{"compound": "α-Mn3O4", "experiment": "bulk modulus 137 GPa (hausmannite, powder, isothermal, K' assumed 4, diamond anvil cell XRD)", "method": "PBE, Reuss's bound, as under hydrostatic pressure", "bulk modulus [GPa]": 111}
{"compound": "Sc6CN2", "space_group": "C2/m", "system": "(100) surface", "method": "r²SCAN", "E_surf [J/m^2]": 1.28}
{"compound": "LaNiCuAl2", "space_group": "P4/nmm", "method": "r²SCAN", "unscreened Drude ħω_p [eV]": 4.34, "lowest unscreened intraband plasma energy over electric-field directions [eV]": 3.10, "energy of the lowest-lying plasmon [eV]": 13.40, "localized surface plasmon resonance quality factor −ε_1/ε_2 at 633 nm": 0.44, "α_s (opaque sample) [%]": 36, "luminous transmittance of a 10 nm thick film [%]": 34}
{"compound": "CuAg", "space_group": "Pmma", "method": "HSE06", "electronic density of states near the Fermi level (within about 0.4 eV) [states/eV per atom]": 0.239}